formula  symmetry  case  functional  remark  result  lab value
Cr2LaBaO8  C2  -  r2SCAN+U  -  Ba 5p orbital occupancy per atom 5.9; centre of gravity of the occupied Ba 5p states with respect to the Fermi energy -12.68 eV; La 5d orbital occupancy per atom 1.0; centre of gravity of the occupied La 5d states with respect to the Fermi energy -5.17 eV; La 4f orbital occupancy per atom 0.2; centre of gravity of the occupied La 4f states with respect to the Fermi energy -4.20 eV  -
fcc Au (111)/perovskite YCrO3 (100) interface  -  -  r2SCAN+rVV10  -  minimum interfacial distance 2.33 Å; dipole potential step across the interface 0.822 eV  -
IrB  P-6m2  (11-21) surface  DFT (r2SCAN)  -  electron work function 5.01 eV  -
ZnAl2Te4  I-4  interstitial Te  r2SCAN+rVV10 with HSE06 band edges  -  no. of unpaired e⁻ (charge +2) 0.00; no. of unpaired e⁻ (charge +1) 1; no. of unpaired e⁻ (charge 0) 0.00; no. of unpaired e⁻ (charge -1) 1; no. of unpaired e⁻ (charge -2) 0.00  -
PtMnSbO6  Pc  -  r2SCAN+U  -  Mn magnetic moment 3.34 μ_B; Pt magnetic moment 0.04 μ_B  -
In3YS6  P21/m  antisite S on the In sublattice, site 2e at 0.6 0.25 0.17, in the growth that favours it most  r2SCAN with HSE06 band edges  -  formation energy (EF = Eg/2) 1.18 eV  -
PdSO3  P21/m  -  r2SCAN+rVV10  -  effective mass of holes at 18° to the c-axis 0.85 mₑ; effective hole mass parallel to b 1.7 mₑ; hole effective mass at 18 degrees from the direction perpendicular to the bc plane 4.5 mₑ  -
VCa7N6  Pbcn  -  DFT (r2SCAN)  -  V 3d orbital occupancy per atom 3.3; V 3d-band center vs. VBM (occupied states) -4.59 eV; N 2p orbital occupancy per atom 4.7; N 2p-band center vs. VBM (occupied states) -3.45 eV  -
PbSnTe2  P4/mmm  -  r2SCAN+rVV10  -  ab-plane hole mass 0.039 mₑ; hole effective mass along c 0.038 mₑ  Pb0.50Sn0.50Te (alloy): hole mass 0.385 m_e (4.5e+20 carriers per cm³, 77 K, electric susceptibility mass, p-type, infrared reflectivity); Pb0.50Sn0.50Te (alloy, NaCl type, Fm-3m): hole mass 0.385 m_e (4.5e+20 carriers per cm³, 77 K, susceptibility mass, p-type, Drude fit, infrared reflectivity)
Cu2Mg2Ba3Sb4  P-3m1  -  HSE06+SOC  -  Seebeck coefficient S (undoped, DOS scattering, 300 K) 926 μV K⁻¹; Seebeck coefficient S (undoped, DOS scattering, 600 K) 465 μV K⁻¹; Seebeck coefficient S (undoped, DOS scattering, 900 K) 307 μV K⁻¹  -
NbAg3Te2Se2  Cmm2  -  r2SCAN+SOC  -  energy separation of the spin-split valence bands 18 meV; valence-band spin-splitting coefficient α 0.32 eV Å; SOC-induced conduction-band spin splitting 0.00 meV  -
V4HgO10  C2/m  -  DFT (r2SCAN)  -  density 4.80 g cm⁻³; energy relative to competing phases -1 meV per atom; atomization energy per atom 5.49 eV per atom; DOS at the Fermi level 0.09 per eV per atom  -
Y2BaSi2O7F2  P-1  antisite O on the F sublattice, site 2i at 0.35 0.48 0.07, in the growth that favours it most  r2SCAN with HSE06 band edges  -  ΔEf(q = 0) with the Fermi energy at the VBM 1.84 eV; ΔEf(q = -1) with the Fermi energy at the VBM 3.77 eV  -
IrPTe  Pca21  -  DFT-PBEsol  -  direction-averaged hole mass mh (harmonic mean) 0.419 mₑ; Hill-averaged shear modulus GH 106.7 GPa; Young's modulus E in the Hill approximation 265.2 GPa; polycrystalline Poisson's ratio ν (Hill average) 0.242; longitudinal sound speed in the polycrystalline material 5.439 km s⁻¹  -
WV2B6  R-3m  -  DFT-PBEsol  -  ΔHf -0.59 eV per atom  -
Ta4Hf2C3P3  C2/c  -  DFT (r2SCAN)  -  average atomic basin volume of hafnium from Bader analysis 11.6 Å3; average atomic basin volume of tantalum from Bader analysis 12.3 Å3; average atomic basin volume of carbon from Bader analysis 12.4 Å3; average atomic basin volume of phosphorus from Bader analysis 19.1 Å3  -
NpOS  P4/nmm  -  DFT (r2SCAN)  -  interband imaginary permittivity ε″ at 0.5 eV 5.4; interband imaginary permittivity ε″ at 0.75 eV 5.0; interband imaginary permittivity ε″ at 1 eV 4.7; interband imaginary permittivity ε″ at 1.25 eV 5.0; interband imaginary permittivity ε″ at 1.5 eV 6.5; interband imaginary permittivity ε″ at 2 eV 5.6  -
C16H20O2S  P-1  -  r2SCAN+rVV10  -  nearest-neighbour H–O distance 0.97 Å; nearest-neighbour C–H distance 1.08 Å; C–C nearest-neighbor distance 1.35 Å; nearest-neighbour C–O distance 1.42 Å; nearest-neighbour C–S distance 1.82 Å  -
Co2V4N  Fd-3m  neutral vacancy on the N sublattice, N-rich  DFT (r2SCAN)  -  E_f 3.95 eV  -
CsSmMgCl6  P312  -  r2SCAN+rVV10  -  electron eff. mass (ab plane) 2.7 mₑ; effective electron mass in the c direction 8.8 mₑ  -
CdAg4Au4  I4/mmm  -  MACE-MPA-0 (machine-learned potential)  -  C44 36.60 GPa; polycrystalline Poisson's ratio ν (Hill average) 0.383; longitudinal sound speed in the polycrystalline material 3.098 km s⁻¹; polycrystalline shear wave velocity 1.348 km s⁻¹; θD from elastic constants 172.1 K  -
MnBiAg2S4  Pmn21  -  DFT (r2SCAN)  -  zz component of the Ag electric-field-gradient tensor in its principal axis system 3.21 ×10²¹ V/m²; Ag-site field-gradient asymmetry parameter 0.29; zz component of the Bi electric-field-gradient tensor in its principal axis system -3.71 ×10²¹ V/m²; Bi-site field-gradient asymmetry parameter 0.86; unsigned quadrupole coupling constant (QCC) of Bi 37.9 MHz; frequency of the uppermost Bi NQR line 5.92 MHz  -
PdFe3  Fm-3m  -  DFT (r2SCAN)  -  normalized volume derivative of the magnetic moment, (V/M)(dM/dV) 0.35; inverse volume compressibility 179 GPa  -
Cu5AuAg2  Cmmm  -  PBEsol+D3(BJ)  doubtful: it includes the strain energy of another functional's geometry  mixing enthalpy with respect to Cmmm Au3Cu5 and Cmmm Ag3Cu5 -16.11 meV per atom  -